First-principles data

Compound & Symmetry & Method & Remark & Total magnetic moment [μB per formula unit] \\
\hline
orthorhombic Ba2CuSr & No. 63 & r2SCAN+rVV10 & - & 0.30 \\
tetragonal Al3Cr & No. 139 & PBEsol+SOC & - & 0.00 \\
orthorhombic Ca2O5TiZn & No. 62 & r2SCAN+rVV10 & - & 0.00 \\
CaNiZnF6 & P-31c & PBE+U & another spin order may be lower & 2.00 \\